Crystal  Space group  Functional  Sizes of the largest moments within atomic spheres (Fe) [μB]
FeSiF6  P-1  HSE  3.51